{"formula": "Pm-3m KMgF3(100) on Fd-3m CoAl2O4(100)", "xc": "r2SCAN+rVV10 with HSE06 band edges", "valence band lineup (film measured from the substrate) [eV]": -4.25, "conduction band lineup (film measured from the substrate) [eV]": 0.458}
{"formula": "Bi2CuScS5", "sg": "Cmc21", "xc": "r2SCAN shifted to the HSE06 gap", "theoretical blueshift of the absorption onset from the bandgap [eV]": 0.36, "threshold energy for direct absorption of 10 per micrometer [eV]": 2.67, "absorption coefficient at 589 nm from direct transitions [per μm]": 1.4, "maximum theoretical PV efficiency for a 0.5-micrometer-thick absorber (direct absorption only) [%]": 17.4}
{"formula": "MgTiCuZn", "sg": "F-43m, No. 216", "case": "external pressure of 20 GPa", "xc": "DFT (LDA)", "cell volume per atom [Å³ per atom]": 12.5}
{"formula": "Cs3CaNp2O9", "sg": "P-3m1", "xc": "DFT-r2SCAN", "Fermi-level density of states g(EF) in the presence of SOC [per eV per atom]": 0.74}
{"formula": "Sb4As2Se3", "sg": "C2/m, No. 12", "case": "As vacancy, growth conditions giving the lowest defect formation energy", "xc": "r2SCAN+rVV10 with HSE06 band edges", "remark": "further charges may be stable", "E_form at the VBM (q = +3) [eV]": 1.12, "E_form at the VBM (q = +1) [eV]": 0.85, "E_form at the VBM (q = 0) [eV]": 0.92}
{"formula": "SrMg2RuGa", "sg": "P4/mmm", "xc": "DFT-r2SCAN", "interband imaginary permittivity ε″ at 3 eV": 8.8, "interband imaginary permittivity ε″ at 5 eV": 6.1}
{"formula": "Sr2GaGe", "sg": "Amm2, No. 38", "xc": "DFT-r2SCAN", "average QTAIM charge of Sr [e]": 1.32, "average QTAIM charge of Ga [e]": -1.07, "average QTAIM charge of Ge [e]": -1.56}
{"formula": "Fm-3m Au(100) on I4/mmm K2UO4(001)", "xc": "r2SCAN+rVV10", "shortest film–substrate distance [Å]": 3.54, "interface dipole Δ [eV]": 1.37}
{"formula": "Pb8MnFe2F24", "sg": "P2_1/c, No. 14", "xc": "r2SCAN+U", "energy above the ground-state hull [meV atom⁻¹]": 0.0, "calculated density [g cm⁻³]": 7.35, "formation energy per atom including spin-orbit coupling [eV atom⁻¹]": -2.559}
{"formula": "Os(0001) on top of Mo2N(101)", "xc": "r2SCAN+rVV10", "work of separation [J/m^2]": 4.32, "adhesion work (no more than twice the surface energy of the metal) [J/m^2]": 4.32, "contact angle θ [degrees]": 79, "interfacial distance [Å]": 1.92}
{"formula": "Y6BiAs2S3", "sg": "C2/m", "xc": "DFT-r2SCAN", "magnitude of e²qQ/h at the As site [MHz]": 15.2, "position of the highest-frequency peak in the arsenic NQR spectrum [MHz]": 7.61}
{"formula": "YSiF7", "sg": "P2_1, No. 4", "xc": "DFT-r2SCAN", "theoretical bandgap [eV]": 8.58}
{"formula": "Ca3CuIrO6", "sg": "C2/c", "case": "(110) surface, ending in CaO over O, from the bulk band edges", "xc": "DFT-HSE06", "surface electron affinity [eV]": 2.97}
{"formula": "Bi2SnTe5", "sg": "C2, No. 5", "xc": "r2SCAN+rVV10", "E_f [eV atom⁻¹]": -0.23}
{"formula": "LaAg2AlPb", "sg": "P4/mmm", "case": "2 + 2 superlattice", "xc": "DFT-r2SCAN", "calculated density [g cm⁻³]": 8.164, "avg. NN distance rNN [Å]": 2.835, "lattice parameter a [Å]": 4.534, "cell parameter along the c axis [Å]": 11.65, "average nearest-neighbor distance around Al (CN = 5) [Å]": 2.611, "average nearest-neighbor distance around Pb (CN = 5) [Å]": 2.881}
{"formula": "La4Co4Ga", "sg": "C2/m, No. 12", "xc": "DFT-r2SCAN", "cell volume per atom [Å³ per atom]": 22.1}
{"formula": "YAl3C3", "sg": "P6_3/mmc, No. 194", "xc": "DFT-r2SCAN", "cell volume per atom [Å³ per atom]": 12.5}
{"formula": "Ag2MgF4", "sg": "Cmmm, No. 65", "xc": "DFT-r2SCAN", "electric field gradient Vzz at Ag [×10²¹ V/m²]": -6.17, "asymmetry parameter of the electric field gradient at Ag": 0.15, "electric field gradient Vzz at Mg [×10²¹ V/m²]": 0.89, "asymmetry parameter of the electric field gradient at Mg": 0.23, "magnitude of e²qQ/h at the Mg site [MHz]": 4.30, "position of the highest-frequency peak in the magnesium NQR spectrum [MHz]": 1.28}
{"formula": "Mn5Ir", "sg": "C2/m", "xc": "DFT-r2SCAN", "average QTAIM charge of Mn [e]": 0.32, "average QTAIM charge of Ir [e]": -1.62}
{"formula": "HfVO4", "sg": "C2/m, No. 12", "xc": "r2SCAN+U shifted to the HSE06 gap", "refractive index extrapolated to infinite wavelength": 2.05, "ion-clamped dielectric constant": 4.18, "refractive index n (λ = 589 nm)": 2.10, "birefringence in the long-wavelength limit": 0.164, "Δn(589 nm)": 0.181, "Abbe no.": 22}
{"formula": "AgBiO(AsO4)", "sg": "C2/c, No. 15", "xc": "DFT-r2SCAN", "Fermi-level density of states g(EF) in the presence of SOC [per eV per atom]": 0.17}
{"formula": "ruarsite (RuAsS)", "sg": "P21/c", "xc": "r2SCAN + SOC", "remark": "The undoped crystal's own electrons and holes change the coefficient by 10 μV/K or more up to 10¹⁹ per cm³ at 900 K, and the second set's often at heavier doping and lower temperature too. Those values hang on the gap, and on giving electrons and holes the same relaxation time. r2SCAN usually makes a gap too narrow. HSE06 gives these bands a gap of 1.51 eV", "σ/τ (undoped, best-conducting axis, 600 K) [×10¹⁸ per Ω m s]": 0.00093, "σ/τ (undoped, best-conducting axis, 900 K) [×10¹⁸ per Ω m s]": 0.043, "undoped σ/τ along the second-best conducting axis at 600 K [×10¹⁸ per Ω m s]": 0.00067, "undoped σ/τ along the second-best conducting axis at 900 K [×10¹⁸ per Ω m s]": 0.035, "smallest principal value of intrinsic σ/τ at 600 K [×10¹⁸ per Ω m s]": 0.00054, "smallest principal value of intrinsic σ/τ at 900 K [×10¹⁸ per Ω m s]": 0.026}
{"formula": "Te", "sg": "P3_121, No. 152", "xc": "DFT-r2SCAN", "lowest zone-center optical phonon frequency (negative if imaginary) [1/cm]": 81.53}
{"formula": "BaPdSb2(010)", "sg": "Cmcm, No. 63", "case": "outermost layer Sb, subsurface Ba", "xc": "r2SCAN+rVV10", "directionally averaged tensile surface stress [N/m]": 0.7}